Computed values

We ran PBEsol+DMFT on Ga3Ru4Zr in P4/mmm, #123 and found that its Sommerfeld parameter γ is 19.312 mJ/(mol K²). We ran r2SCAN+U on GaV2O5 in C2/c and found that its constant-volume heat capacity (Cv, 50 K) is 18.4 J/(mol K), its constant-volume heat capacity (Cv, 100 K) is 56.8 J/(mol K), its constant-volume heat capacity (Cv, 200 K) is 116.0 J/(mol K), its constant-volume heat capacity (Cv, 298 K) is 148.0 J/(mol K), its constant-volume heat capacity (Cv, 600 K) is 182.4 J/(mol K) and its constant-volume heat capacity (Cv, 1000 K) is 192.8 J/(mol K). When RhRuO4 in I41md is calculated with r2SCAN, the ΔE_hull is 7 meV per atom, the energy of cohesion is 4.95 eV per atom, the Fermi-level density of states is 0.41 per eV per atom, the γ_band is 5.82 mJ/(mol K²) and the mass density is 7.12 g/cc. We ran r2SCAN on CuSn with 2/10 of the Cu sublattice occupied by Pd and found that its excess volume relative to the pure elements is -4.77 %, its formation enthalpy is -0.160 eV/atom and its signed distance to the convex hull of competing phases (negative if stable) is -0.0025 eV/atom. When SnIn2Pd4Ba in R-3m, #166 is calculated with r2SCAN, the ΔE_hull is 117 meV per atom, the energy of cohesion is 3.88 eV per atom, the Fermi-level density of states is 0.50 per eV per atom, the γ_band is 9.52 mJ/(mol K²), the mass density is 8.58 g/cc and the heat of formation with spin-orbit effects included is -0.562 eV per atom. When Au2Ag8Pt in Immm, #71 is calculated with r2SCAN, the ΔE_hull is 78 meV per atom, the energy of cohesion is 3.21 eV per atom, the Fermi-level density of states is 0.28 per eV per atom, the γ_band is 7.2 mJ/(mol K²), the mass density is 12.26 g/cc and the heat of formation with spin-orbit effects included is 0.029 eV per atom. We ran r2SCAN on Zn2Mg6Sr in P4/mmm, #123 and found that its ΔE_hull is 7 meV per atom, its energy of cohesion is 1.78 eV per atom, its Fermi-level density of states is 0.45 per eV per atom, its γ_band is 9.54 mJ/(mol K²) and its mass density is 2.87 g/cc. We ran r2SCAN on AlZnPd2Ca2 in Ibam, #72 and found that its ΔE_hull is 55 meV per atom, its energy of cohesion is 3.55 eV per atom, its Fermi-level density of states is 0.51 per eV per atom, its γ_band is 7.14 mJ/(mol K²) and its mass density is 5.04 g/cc.